DFT results

r2SCAN+rVV10 run on PtLu₆Cl₁₀ (P1̄) finished: calculated electronic band gap = 0.98 eV
HSE06 run on PdRb₂I₅Br (P42₁2) finished: calculated electronic band gap = 0.73 eV
HSE06 run on B3 aluminium antimonide, uniaxial [111] strain of -0.5% (remark: doubtful: the k-points may have missed a band edge, or a crossing of bands) finished: calculated electronic band gap = 1.71 eV [expt.: unstrained AlSb (F-43m): band gap = 1.58 eV (indirect)]
HSE06 run on CaNaSbO₄ (Pmc2₁) finished: calculated electronic band gap = 3.96 eV
r2SCAN+rVV10 run on In₃P₂As (P3m1) finished: calculated electronic band gap = 0.65 eV
PBEsol run on magnesium zirconium trioxide (R3c) finished: calculated electronic band gap = 4.77 eV
HSE06 run on Lu₂SbO₃Br₃ (C2/m) finished: calculated electronic band gap = 3.02 eV
GW (G₀W₀@PBE) run on cubic zinc monoselenide, (001) in-plane biaxial strain of +1.5% finished: calculated electronic band gap = 2.22 eV [expt.: unstrained ZnSe (cubic, F-43m): band gap = 2.67 eV (300 K)]
r2SCAN+U run on Ba3Cr2O8 (C2) finished: calculated electronic band gap = 0.56 eV
r2SCAN run on zinc(II) sulfate (P4̄3n) finished: calculated electronic band gap = 5.46 eV
PBEsol run on orthorhombic tritantalum pentanitride, (001) surface plane, 15.4 Å thick film finished: calculated electronic band gap = 1.17 eV
HSE06 run on RuPo₂ (P3̄1m) finished: calculated electronic band gap = 0.12 eV
HSE06 run on SrNa₂SbH (I4/mcm) finished: calculated electronic band gap = 0.84 eV
PBEsol run on chalcopyrite zinc tin diphosphide (I4̄2d) finished: calculated electronic band gap = 0.81 eV [expt.: band gap = 1.66 eV]
WC run on VHf₂N₃ (P3̄m1), in the unit cell of Hf₂ZrN₃ finished: calculated electronic band gap = 0.00 eV
PBE run on Hf2TiCrN4 (P2/m), -1.5% biaxial strain in the (100) plane finished: calculated electronic band gap = 0.00 eV